Computed values

r²SCAN+rVV10 with HSE06 band edges predicts that fcc Co(110) on rock-salt MgO(100), lattice match 2 (remark: this method failed a lab check: a barrier's change between two metals on one substrate) has an n-type Schottky barrier of 2.98 eV and a p-type Schottky barrier of 3.72 eV.